Within optB88-vdW, Mn2Co3Si (P63/mmc) is found to have a N(E) within ~0.4 eV of E_F of 1.150 states/eV per atom, a spin polarization near the Fermi level of -39.12 % and a maximum spin magnetic moment on a single atom of 3.277 μ_B.
Al3NiO10Si2 (Pnn2) was studied in r²SCAN, where its volume equals 10.8 Å^3/atom.
Cu2Mg3Rh (P4/mmm) was studied in r²SCAN, where its volume equals 15.0 Å^3/atom.
Within OFR2, Ge4Ta3Ti3 (Amm2) is found to have a N(E) within ~0.4 eV of E_F of 0.391 states/eV per atom.
Within r²SCAN, Ga2GeO5 (Cmcm) is found to have an rms vibrational amplitude of gallium along a single axis at T = 298 K of 0.070 Å, an rms vibrational amplitude of germanium along a single axis at T = 298 K of 0.060 Å and an rms vibrational amplitude of oxygen along a single axis at T = 298 K of 0.085 Å.
Within SOGGA, CuOSc3 (Cmcm) is found to have a N(E) within ~0.2 eV of E_F of 0.875 states/eV per atom.
BaInMg (C2/m) was studied in r²SCAN, where its ω_p equals 2.84 eV, its v_F,rms equals 3.58 ×10⁵ m/s, its bulk resistivity × electron mean free path equals 23.4 ×10⁻¹⁶ Ω m², its lowest Drude plasma frequency equals 2.24 eV, its highest plasma frequency ω_p in any direction equals 3.13 eV and its resistivity scaling figure of merit ρλ for the best axis equals 19.4 ×10⁻¹⁶ Ω m².
Sr6Rh2Au (P-31m) was studied in r²SCAN, where its shear modulus of elasticity equals 10.4 GPa, its modulus of elasticity equals 27.5 GPa, its Poisson's ratio equals 0.32, its mass per unit volume equals 4.52 g/cm^3, its bulk modulus (K) equals 25.5 GPa and its A_U equals 0.06.
strontium diiodide (R-3m) was studied in G0W0+BSE, where its E_b (lowest direct exciton) equals 0.787 eV and its BSE refractive index at 589 nm equals 1.903. Experimentally, SrI2 (Pbca) has a refractive index of 2.05 (at 435 nm, Eu-doped scintillator, at emission maximum).
FePt2Ta (P4/mmm) was studied in r²SCAN, where its quadrupole asymmetry parameter for tantalum equals 0.00, its zz component of the Fe electric-field-gradient tensor in its principal axis system equals 3.85 ×10²¹ V/m² and its quadrupole asymmetry parameter for iron equals 0.00.
Ti3MoZn (Cmcm) was studied in r²SCAN, where its ω_p equals 2.56 eV, its v_F,rms equals 2.27 ×10⁵ m/s, its bulk resistivity × electron mean free path equals 20.1 ×10⁻¹⁶ Ω m², its lowest Drude plasma frequency equals 2.14 eV, its highest plasma frequency ω_p in any direction equals 2.85 eV and its resistivity scaling figure of merit ρλ for the best axis equals 16.9 ×10⁻¹⁶ Ω m².
CuZnZr4 (I422) was studied in r²SCAN, where its number of interstitial electrons per formula unit equals 0.13.
A (11-20)-oriented surface of CGaV2 (R-3m) (d_slab = 7.3 Å) was studied in r²SCAN, where its average nearest-neighbour interatomic distance equals 2.131 Å, its separation of the film's two opposite outermost atomic planes equals 6.043 Å and its shortest interatomic distance equals 1.912 Å.
Within r²SCAN, FeMn3Sc2 (Cmcm) is found to have an elastic modulus c44 of 56.3 GPa, an elastic modulus c55 of 56.5 GPa and an elastic modulus c66 of 61.1 GPa.
CNO2Y4 (I4/mmm) was studied in r²SCAN, where its real relative permittivity (n² − k²) at 633 nm equals 3.4 and its imaginary part of the relative permittivity at 633 nm equals 5.3.
BaF2MgS (P4mm) was studied in GGA-PBEsol, where its wavenumber of the lowest-lying optical phonon at the Brillouin zone centre (negative if imaginary) equals 124.8 1/cm, its κ_l,avg (300 K) equals 3.371 W/(m K), its phonon thermal conductivity perpendicular to the c-axis at 300 K equals 3.887 W/(m K), its c-axis lattice thermal conductivity at 300 K equals 2.337 W/(m K), its isotropic average of the lattice thermal conductivity tensor at 300 K in the absence of isotopic disorder equals 3.380 W/(m K) and its ⟨ε_∞⟩ equals 3.532.